DFT results

formula, symmetry, system, functional, remark, result
GaCu3, Pm-3m, -, HSEsol, -, N(E) within ~0.2 eV of EF 0.228 states/eV per atom; mean Fermi speed 13.52 10⁵ m/s
Ge7Si25, P1, "P on Ge's site, site 1a at 0.87 0.37 0.75", hybrid DFT (HSE06), -, charge-state transition level (+1/0) referenced to the VBM 1.04 eV; charge-state transition level (+1/0) under the CBM 0.03 eV
monoclinic zinc tungstate, -, "Zn interstitial, in the growth that favours it most", r²SCAN with HSE06 band edges, further charges may be stable, midgap formation energy -0.10 eV
YCa5S6, "C2/m, monoclinic", -, DFT (r2SCAN), -, K0 67 GPa
KBrF4, I4/mcm, -, DFT (r2SCAN), -, "frequency of the highest phonon mode 581 1/cm; ωLO,max at Γ 581 1/cm; mean phonon frequency 217 1/cm; Debye temp. (from avg. phonon frequency) 417 K; maximum phonon gap 84 1/cm; zero-point vibrational energy (ZPVE) 40.4 meV/atom"
AlZnCoTi, "F-43m, cubic", -, DFT (r2SCAN), -, CIE 1976 lightness 77; CIELAB red-green coordinate a* 0.00; b* 3; metric chroma C*ab 3
ZnHgSe2, "Pmn21, orthorhombic", -, r²SCAN with spin–orbit coupling, "The undoped crystal's own electrons and holes change the coefficient by 10 μV/K or more up to 10¹⁹ per cm³ at 600 K and up to 10¹⁹ at 900 K, and the second set's often at heavier doping and lower temperature too. Those values, of which some even have their sign reversed, hang on the gap, and on giving electrons and holes the same relaxation time. r2SCAN usually makes a gap too narrow", relaxation-time-normalized electrical conductivity of the undoped crystal parallel to the c axis at 600 K 0.13 ×10¹⁸ per Ω m s; relaxation-time-normalized electrical conductivity of the undoped crystal parallel to the c axis at 900 K 0.61 ×10¹⁸ per Ω m s
Ca3Te2Se, "P-3m1, trigonal", -, r²SCAN+rVV10, -, first-neighbor distance r(Ca–Se) 3.02 Å; first-neighbor distance r(Ca–Te) 3.14 Å
FeSrP2O7, "P21/c, monoclinic", -, r²SCAN+U, -, frequency of the lowest-lying optical mode 57 1/cm
Al2MoW5, "P-4m2, tetragonal", -, DFT (r2SCAN), -, volume per atom 15.3 Å^3/atom
TcNaCsBr6, "P-31c, trigonal", -, r²SCAN+rVV10, -, energy above the hull (EAH) 77 meV/atom; cohesive energy 3.10 eV atom⁻¹; density 3.57 g/cm3
InRbP2S7, "C2, monoclinic", -, r²SCAN+rVV10 shifted to the HSE06 gap, -, direct absorption onset at α = 1 μm⁻¹ 3.34 eV; calculated absorption threshold measured from the band-gap energy 0.16 eV; direct absorption onset at α = 10 μm⁻¹ 3.64 eV; direct contribution to the absorption coefficient at 589 nm 0.00 per μm; photovoltaic efficiency limit of a 0.5 μm film from direct optical transitions 2.1 %